DFT results

formula & symmetry & theory & result \\
\hline
SnAs & P63/mmc & WC & unit cell volume 95.03 Å³; number of atoms in the cell 4 \\
HCl & P63mc & LDA & unit cell volume 65.92 Å³; number of formula units Z 2 \\